Ba3Sr3As4P2 (P-62m) was studied in r2SCAN+rVV10, where its square root of the per-axis mean-square displacement (MSD) of Ba at 0 K equals 0.039 angstrom, its square root of the per-axis mean-square displacement (MSD) of Sr at 0 K equals 0.044 angstrom, its square root of the per-axis mean-square displacement (MSD) of As at 0 K equals 0.046 angstrom and its square root of the per-axis mean-square displacement (MSD) of P at 0 K equals 0.056 angstrom. Within r2SCAN+rVV10, Ir2VO7 (P2/c, monoclinic) is found to have a ρ of 8.82 g/cm³, a decomposition energy (negative if stable) of 32 meV atom⁻¹, a cohesive energy per atom of 5.45 eV/atom and a DOS at the Fermi level of 0.36 per eV per atom. La2ScPd3Ga4 (P-4m2, tetragonal) was studied in r²SCAN, where its partial DOS of La 5d states at E_F per eV and La atom equals 0.82, its partial DOS of La 4f states at E_F per eV and La atom equals 0.12, its partial DOS of Sc 3d states at E_F per eV and Sc atom equals 1.17, its partial DOS of Pd 4d states at E_F per eV and Pd atom equals 0.27, its partial DOS of Ga 4s states at E_F per eV and Ga atom equals 0.048 and its partial DOS of Ga 4p states at E_F per eV and Ga atom equals 0.66. amorphous Ta0.64Ca0.16Fe0.11Au0.09 was studied in r²SCAN (remark: a learned potential made the glass), where its mass density equals 12.061 g/cm³ and its formation energy per atom equals 0.188 eV/atom.